At the r²SCAN level, BaMg2Ag4Zn in No. 166 shows a DOS near EF (about ±0.4 eV) of 0.411 states/eV per atom.
According to r2SCAN+U, Ni2ScSbO6 in No. 146 has an elastic constant C15 of -4.2 GPa.
At the HSE level, a La substitutional on Hf paired with a La substitutional on Hf in HfSiO4 in No. 141 shows a (+/0) level relative to the valence band maximum of 0.30 eV, a (+/0) level's depth below the conduction band minimum of 6.94 eV, a (0/-) level relative to the valence band maximum of 0.48 eV, a (0/-) level's depth below the conduction band minimum of 6.76 eV, a (-/2-) level relative to the valence band maximum of 0.82 eV and a (-/2-) level's depth below the conduction band minimum of 6.42 eV.
According to r2SCAN+rVV10, hexagonal CdS(11-20) on a marcasite-type OsSb2(010) substrate has a work of separation W_sep of 0.71 J m-2, a shortest nearest-neighbour distance across the interface of 2.45 angstrom and a dipole-induced potential shift at the interface of 0.00 eV.